Computed values

We ran hybrid DFT (HSE06) on a (101)-oriented slab of Fe4CoSi (thickness t ≈ 11 Å (ordered-cell indices), Os substitution at the outermost Fe sites) (remark: doubtful) and found that its work function Φ is 4.9 eV.